Computed values

Ca2CdO3 (Immm); SevenNet-l3i5 (machine-learned potential); unit cell volume: 177.6 Å³; number of formula units Z: 2; volume per atom: 14.80 Å³
KAuSe2 (P4/mbm); r2SCAN meta-GGA; unit cell volume (Z = 2): 223.3 Å³; volume per atom: 27.91 Å³
Ca₄N₂ClI (R3̄m); r2SCAN meta-GGA; cell volume V (hexagonal axes): 500.0 Å³; number of formula units Z: 3; volume per atom: 20.83 Å³
La₄As₃Te (R3̄m); r2SCAN meta-GGA; unit-cell volume (hexagonal axes, Z = 3): 740.6 Å³
AlPb₃ (Pm3̄m); PET-MAD-S 1.6 (machine-learned potential); conventional cell volume: 115.0 Å³; number of atoms in the cell: 4
Mg₂CdZn₃O₆ (P3m1); DFT-LDA; unit cell volume: 116.9 Å³; number of formula units Z: 1; volume per atom: 9.739 Å³
PdAs₂O₆ (P3̄1m); DFT (PBEsol); cell volume V: 94.73 Å³; number of formula units Z: 1
Cd₂Hg₂Zn₃Te₇ (R3m); PBEsol0+SOC; unit-cell volume (hexagonal axes): 1309 Å³; number of formula units Z: 3